Computed values

We ran r2SCAN shifted to the HSE06 gap on KLiTiF6 [P312] and found that its refractive index at long wavelengths is 1.46, its electronic permittivity is 2.13, its refractive index at 589 nm is 1.47, its birefringence at long wavelengths is 0.004, its birefringence at 589 nm is 0.004 and its Abbe number is 55.

When BaCaTiO4 [P21/m] is calculated with r2SCAN shifted to the HSE06 gap, the refractive index at long wavelengths is 1.85, the electronic permittivity is 3.42, the refractive index at 589 nm is 1.88, the birefringence at long wavelengths is 0.078, the birefringence at 589 nm is 0.084 and the Abbe number is 37.

We ran r2SCAN+rVV10 shifted to the HSE06 gap on Sr2EuI6 [C2/m] and found that its refractive index at long wavelengths is 1.81, its electronic permittivity is 3.27, its refractive index at 589 nm is 1.85, its birefringence at long wavelengths is 0.026, its birefringence at 589 nm is 0.033 and its Abbe number is 28.

When C7H11N3O [P21/m] is calculated with r2SCAN+rVV10 shifted to the HSE06 gap, the refractive index at long wavelengths is 1.64, the electronic permittivity is 2.71, the refractive index at 589 nm is 1.67, the birefringence at long wavelengths is 0.295, the birefringence at 589 nm is 0.314 and the Abbe number is 44.

When Rb3LaAc2Te6 [C2/m] is calculated with r2SCAN+rVV10 shifted to the HSE06 gap, the refractive index at long wavelengths is 2.35, the electronic permittivity is 5.51, the refractive index at 589 nm is 2.57, the birefringence at long wavelengths is 0.123, the birefringence at 589 nm is 0.195 and the onset of direct absorption at 1 per μm is 2.86 eV.

We ran r2SCAN+rVV10 shifted to the HSE06 gap on RaCaCl4 [P2/c] and found that its refractive index at long wavelengths is 1.69, its electronic permittivity is 2.84, its refractive index at 589 nm is 1.71, its birefringence at long wavelengths is 0.016, its birefringence at 589 nm is 0.018 and its Abbe number is 47.

We ran r2SCAN shifted to the HSE06 gap on Sc2AlF9 [P-3m1] and found that its refractive index at long wavelengths is 1.40, its electronic permittivity is 1.96, its refractive index at 589 nm is 1.41, its birefringence at long wavelengths is 0.003, its birefringence at 589 nm is 0.003 and its Abbe number is 86.

We ran r2SCAN shifted to the HSE06 gap on CsYZnO3 [Cmcm] and found that its refractive index at long wavelengths is 1.82, its electronic permittivity is 3.31, its refractive index at 589 nm is 1.85, its birefringence at long wavelengths is 0.074, its birefringence at 589 nm is 0.078 and its Abbe number is 38.